Computed values

When henmilite (Ca2Cu[B(OH)4]2(OH)4) in P-1 is calculated with r²SCAN, the G-modulus is 22.1 GPa, the modulus of elasticity is 56.5 GPa, the Poisson's ratio σ is 0.28, the density ρ is 2.52 g/cm3, the B is 42.2 GPa and the universal anisotropy index (5G_V/G_R + K_V/K_R − 6) is 0.39. As measured, Ca2Cu[B(OH)4]2(OH)4 (P-1) has a density of 2.523 g/cm³ (henmilite, X-ray density, X-ray diffraction). When Sr3ZrO5 in Pnma is calculated with r²SCAN, the density ρ is 4.97 g/cm3, the ΔE vs. competing phases is 75 meV/atom and the cohesive energy per atom is 6.05 eV/atom. We ran r²SCAN on ScAg5As in P4/mmm and found that its density of states within about 0.2 eV of the Fermi energy is 0.515 states/eV per atom, its G_VRH is 21.45 GPa, its E_VRH is 59.45 GPa, its elastic constant C11 is 108.6 GPa, its elastic constant C12 is 70.25 GPa and its elastic constant C13 is 78.57 GPa. When KMgPuCl6 in P-31c is calculated with r²SCAN+U, the volume is 30.4 Å3/atom. We ran r²SCAN on Ag2SnSeTe2 in Cmc2_1 and found that its softest optical mode frequency at q = 0 (negative if unstable) is 21.82 1/cm, its κ_l,avg (300 K) is 0.775 W/mK and its mean phonon thermal conductivity κ_ph at 300 K, excluding phonon-isotope scattering is 0.778 W/mK. We ran r²SCAN on NiAuSn in I4/mmm (+0.75% [100] uniaxial strain) and found that its softest optical mode frequency at q = 0 (negative if unstable) is 57.59 1/cm. When W2TeSe3 in P-6m2 is calculated with r²SCAN+rVV10, the G-modulus is 36.8 GPa, the modulus of elasticity is 88.4 GPa, the Poisson's ratio σ is 0.20, the density ρ is 9.29 g/cm3, the B is 38.2 GPa and the universal anisotropy index (5G_V/G_R + K_V/K_R − 6) is 3.9. We ran r²SCAN+rVV10 on CsLaTeCl2 in Cmcm and found that its energy separation between the two highest valence bands is 0.00 eV. When Cu2InAlO4 in P2/m is calculated with SevenNet-l3i5 (machine-learned potential), the K_0 is 150 GPa. When Pb2HfTiO6 in P4/mmm is calculated with r²SCAN, the lattice constant a is 4.049 Å, the c is 8.017 Å, the density ρ is 9.310 g/cm3 and the mean NN distance is 2.145 Å. We ran r²SCAN with HSE06 band edges on the phosphorus self-interstitial in SrSi7P10 in P1 (optimal growth conditions for forming the defect) (remark: further charges may be stable) and found that its defect formation energy of the +3 charge state for E_F at the valence band edge is -1.16 eV, its defect formation energy of the +2 charge state for E_F at the valence band edge is 0.01 eV, its defect formation energy of the +1 charge state for E_F at the valence band edge is 0.30 eV, its defect formation energy of the 0 charge state for E_F at the valence band edge is 1.64 eV and its defect formation energy of the -1 charge state for E_F at the valence band edge is 3.63 eV. When Rh5IrPd2 in I4/mmm is calculated with r²SCAN, the free-carrier plasma energy without interband screening is 6.67 eV, the unscreened plasma energy (minimum over polarisation directions) is 6.01 eV, the lowest plasmon excitation energy is 8.77 eV, the negative of the ratio of the real to the imaginary part of the permittivity at 633 nm is 1.2, the solar absorptance α_s (opaque) is 17 % and the fraction of daylight transmitted by a 10-nm-thick film is 12 %. We ran r²SCAN on Ba4PbBr10 in I4/m and found that its calculated VBM–CBM gap is 4.20 eV. We ran r²SCAN on Rh2SnAs in P2_1/m and found that its formation energy is -0.55 eV/atom. When trigonal Ge2Sb2Te5(0001) with a TaN(10-11) [P-6m2] overlayer is calculated with r²SCAN+rVV10, the closest atomic contact across the interface is 2.74 Å and the potential step due to the interface dipole is 0.63 eV. We ran r²SCAN with HSE06 band edges on an antimony substitutional on tellurium in Y6TeO12 in R-3 (remark: further charges may be stable) and found that its unpaired electron count at charge 0 is 1 and its unpaired electron count at charge -1 is 0.00. When Sc2ZrRu3Si3 in Amm2 is calculated with r²SCAN, the G-modulus is 105 GPa, the modulus of elasticity is 264 GPa, the Poisson's ratio σ is 0.25, the density ρ is 6.75 g/cm3, the B is 176 GPa and the universal anisotropy index (5G_V/G_R + K_V/K_R − 6) is 0.51. We ran r²SCAN on ScIr3 in I4/mmm and found that its density of states at the Fermi energy including spin-orbit interaction is 0.65 per eV per atom and its spin-orbit-corrected cohesive energy E_coh is 6.42 eV/atom. We ran r²SCAN on KRbCrH5 in Pmmm (remark: not the ground state) and found that its calculated VBM–CBM gap is 1.95 eV. We ran r²SCAN on BaRh2P2 in I4/mmm and found that its formation energy is -1.10 eV/atom. We ran r²SCAN on CuIn5 in I4/mcm and found that its formation energy is 0.01 eV/atom. We ran r²SCAN on Ba2Pd4As3P in P-4m2 and found that its barium electric field gradient (V_zz) is -1.50 ×10²¹ V/m², its EFG asymmetry parameter η at the Ba site is 0.05, its Ba quadrupolar coupling magnitude is 8.56 MHz, its highest nuclear quadrupole resonance frequency of barium is 4.28 MHz, its phosphorus electric field gradient (V_zz) is -5.76 ×10²¹ V/m² and its EFG asymmetry parameter η at the P site is 0.00. We ran r²SCAN+rVV10 on glassy C0.53H0.47 (mass density 1.506 g cm⁻³) (remark: a learned potential made the glass) and found that its modulus of elasticity is 51.369 GPa, its average CN is 3.342, its mean bond distance is 1.459 Å, its energy of formation from the elements is 0.070 eV/atom and its calculated pressure is 2.142 GPa. When the SiO2(110) [I-42d]/rhombohedral NaYS2(10-14) interface, fit 2 is calculated with r²SCAN+rVV10 with HSE06 band edges, the valence band discontinuity ΔE_v (positive if higher in SiO2) is -2.95 eV and the conduction band discontinuity ΔE_c (positive if higher in SiO2) is 1.70 eV. When Y2Cr2O7 in C2/m is calculated with HSE, the calculated VBM–CBM gap is 3.57 eV. We ran HSE on Ca2LaInSe4 in P2/m and found that its calculated VBM–CBM gap is 0.27 eV. When Ti3Ag3Ir2 in R-3m is calculated with SevenNet-l3i5 (machine-learned potential) (remark: without LO-TO splitting), the maximum zone-center phonon frequency (no LO-TO splitting) is 210 1/cm. When HfV2Mn3 in P4/mmm is calculated with r²SCAN, the K_0 is 87 GPa. When CdZr2N in R-3m is calculated with PET-OMat-S (machine-learned potential), the softest optical mode frequency at q = 0 (negative if unstable) is 84.43 1/cm. When Ba2InO3Cl in P4/nmm is calculated with r²SCAN, the Cl c-axis RMS displacement at 298 K is 0.119 Å and the rms vibrational amplitude of chlorine in a direction perpendicular to c at 298 K is 0.108 Å. We ran HSE on a fluorine substitutional on sulfur in 2H-tungsten(IV) sulfide in P6_3/mmc and found that its charge-state transition level (+/0) referenced to the VBM is 0.66 eV, its charge-state transition level (+/0) under the CBM is 0.93 eV, its charge-state transition level (0/-) referenced to the VBM is 1.39 eV and its charge-state transition level (0/-) under the CBM is 0.19 eV. We ran r²SCAN+U+rVV10 on C6H20CuNiO16 in P-1 and found that its volume is 8.2 Å3/atom.